First-principles data

[r2SCAN meta-GGA] Ni21Zn2B20 (I4/mmm): states at the Fermi level per eV per atom of its element (Ni 3d) = 0.39, states at the Fermi level per eV per atom of its element (Zn 3d) = 0.005, states at the Fermi level per eV per atom of its element (B 2p) = 0.14
[r2SCAN meta-GGA] Fe3RhIr (Cmcm): states at the Fermi level per eV per atom of its element (Fe 3d) = 0.83, states at the Fermi level per eV per atom of its element (Rh 4d) = 0.37, states at the Fermi level per eV per atom of its element (Ir 5d) = 0.26
[r2SCAN meta-GGA] Pd5Ag2Bi2 (C2/m): states at the Fermi level per eV per atom of its element (Pd 4d) = 0.46, states at the Fermi level per eV per atom of its element (Ag 4d) = 0.063, states at the Fermi level per eV per atom of its element (Bi 6s) = 0.11, states at the Fermi level per eV per atom of its element (Bi 6p) = 0.71
[r2SCAN meta-GGA] Ta6W5Rh (Immm): states at the Fermi level per eV per atom of its element (Ta 5d) = 0.28, states at the Fermi level per eV per atom of its element (W 5d) = 0.48, states at the Fermi level per eV per atom of its element (Rh 4d) = 0.30
[r2SCAN meta-GGA] Mg2MnRuAs2 (Ibam): states at the Fermi level per eV per atom of its element (Mn 3d) = 0.20, states at the Fermi level per eV per atom of its element (Ru 4d) = 0.87, states at the Fermi level per eV per atom of its element (As 4s) = 0.015, states at the Fermi level per eV per atom of its element (As 4p) = 0.22
[r2SCAN meta-GGA] Cr4AuGaC2 (P-6m2): states at the Fermi level per eV per atom of its element (Cr 3d) = 0.60, states at the Fermi level per eV per atom of its element (Au 5d) = 0.15, states at the Fermi level per eV per atom of its element (Ga 4s) = 0.011, states at the Fermi level per eV per atom of its element (Ga 4p) = 0.12, states at the Fermi level per eV per atom of its element (C 2p) = 0.16
[r2SCAN meta-GGA] Y2Pt2In (Cmmm): states at the Fermi level per eV per atom of its element (Y 4d) = 0.56, states at the Fermi level per eV per atom of its element (Pt 5d) = 0.15, states at the Fermi level per eV per atom of its element (In 5s) = 0.026, states at the Fermi level per eV per atom of its element (In 5p) = 0.51
[r2SCAN meta-GGA] La2Pd3Ga4Si (P-4m2): states at the Fermi level per eV per atom of its element (La 5d) = 0.90, states at the Fermi level per eV per atom of its element (La 4f) = 0.094, states at the Fermi level per eV per atom of its element (Pd 4d) = 0.23, states at the Fermi level per eV per atom of its element (Ga 4s) = 0.058, states at the Fermi level per eV per atom of its element (Ga 4p) = 0.52, states at the Fermi level per eV per atom of its element (Si 3p) = 0.24
[r2SCAN meta-GGA] TaMo4Si3 (I4/mcm): states at the Fermi level per eV per atom of its element (Ta 5d) = 0.56, states at the Fermi level per eV per atom of its element (Mo 4d) = 0.91, states at the Fermi level per eV per atom of its element (Si 3p) = 0.074
[r2SCAN meta-GGA] ZrRuPtIn (I-4m2): states at the Fermi level per eV per atom of its element (Zr 4d) = 0.29, states at the Fermi level per eV per atom of its element (Ru 4d) = 0.31, states at the Fermi level per eV per atom of its element (Pt 5d) = 0.12, states at the Fermi level per eV per atom of its element (In 5s) = 0.019, states at the Fermi level per eV per atom of its element (In 5p) = 0.18
[r2SCAN meta-GGA] La2RhPt9 (Cmmm): states at the Fermi level per eV per atom of its element (La 5d) = 0.21, states at the Fermi level per eV per atom of its element (La 4f) = 0.058, states at the Fermi level per eV per atom of its element (Rh 4d) = 1.27, states at the Fermi level per eV per atom of its element (Pt 5d) = 0.60
[r2SCAN meta-GGA] WB2 (Pmmn): states at the Fermi level per eV per atom of its element (W 5d) = 0.30, states at the Fermi level per eV per atom of its element (B 2p) = 0.053